Sc2GeSe4 (space group R-3m) by r2SCAN+rVV10 => ΔHf -1.39 eV per atom
HfY5N4 (space group C2/m) by DFT (r2SCAN) => ΔHf -1.49 eV per atom
Sn2Cl3F (space group C2/m) by r2SCAN+rVV10 => ΔHf -1.43 eV per atom
Au2GaSb (space group R-3m) by DFT-PBEsol => ΔHf -0.09 eV per atom
V2PtC (space group R-3m) by DFT (r2SCAN) => ΔHf -0.63 eV per atom
ZnNdSbO (space group P4/nmm) by DFT (r2SCAN) => ΔHf -1.85 eV per atom
AlAg3Sr3 (space group C2/m) by DFT (r2SCAN) => ΔHf -0.27 eV per atom
ordered RuSn0.5Si0.5 (space group P4/mmm) by DFT (r2SCAN) => ΔHf -0.29 eV per atom
GaCoGe (space group F-43m) by DFT (r2SCAN) => ΔHf -0.06 eV per atom
LiPt2Y (space group I4/mmm) by hybrid DFT (HSE06) (remark: doubtful: it includes the strain energy of another functional's geometry) => ΔHf -1.01 eV per atom
InKTe2 (space group I4/mcm) by hybrid DFT (HSE06) => ΔHf -0.84 eV per atom
Mg2GaBiO6 (space group R3) by mBEEF (remark: doubtful: the cell isn't fully relaxed) => ΔHf -2.05 eV per atom